First-principles data

Within r²SCAN, orthorhombic Ba₄Lu₆O₁₃ [No. 45] is found to have a maximum thickness-shear-mode (TSM) coupling coefficient k² of 0.3 %, a maximum effective transverse piezoelectric coefficient e_31,f of 0.48 C/m² and a maximum harvesting FOM (e_31,f)²/(ε_0ε_r) of 1.4 GPa.
Within r2SCAN and HSE06, wurtzite MnS is found to have a maximum thickness-shear-mode (TSM) coupling coefficient k² of 2.4 %, a maximum effective transverse piezoelectric coefficient e_31,f of 0.30 C/m² and a maximum harvesting FOM (e_31,f)²/(ε_0ε_r) of 1.3 GPa.
tetragonal Al₂MgN₄Si [No. 121] was studied in r²SCAN, where its maximum thickness-shear-mode (TSM) coupling coefficient k² equals 3.4 %, its maximum effective transverse piezoelectric coefficient e_31,f equals 0.83 C/m² and its maximum harvesting FOM (e_31,f)²/(ε_0ε_r) equals 8.9 GPa.
Within r2SCAN+rVV10 and r2SCAN, rhombohedral AlCdSSb [No. 160] is found to have a maximum thickness-shear-mode (TSM) coupling coefficient k² of 0.4 %, a maximum effective transverse piezoelectric coefficient e_31,f of 0.17 C/m² and a maximum harvesting FOM (e_31,f)²/(ε_0ε_r) of 0.3 GPa.
Within r²SCAN, chalcopyrite-type P₂SiZn is found to have a maximum thickness-shear-mode (TSM) coupling coefficient k² of 0.0 %, a maximum effective transverse piezoelectric coefficient e_31,f of 0.10 C/m² and a maximum harvesting FOM (e_31,f)²/(ε_0ε_r) of 0.1 GPa.
Within r2SCAN and PBEsol+U, cubic CrPTe [No. 198] is found to have a maximum thickness-shear-mode (TSM) coupling coefficient k² of 0.0 %, a maximum effective transverse piezoelectric coefficient e_31,f of 0.04 C/m² and a maximum harvesting FOM (e_31,f)²/(ε_0ε_r) of 0.01 GPa.
triclinic Cr₂O₆VZn [No. 1] was studied in r2SCAN+U and HSE06, where its maximum thickness-shear-mode (TSM) coupling coefficient k² equals 9.0 %, its maximum effective transverse piezoelectric coefficient e_31,f equals 1.23 C/m² and its maximum harvesting FOM (e_31,f)²/(ε_0ε_r) equals 10.4 GPa.
Within r²SCAN, MgS [P63mc] is found to have a maximum thickness-shear-mode (TSM) coupling coefficient k² of 4.8 %, a maximum effective transverse piezoelectric coefficient e_31,f of 0.37 C/m² and a maximum harvesting FOM (e_31,f)²/(ε_0ε_r) of 2.4 GPa.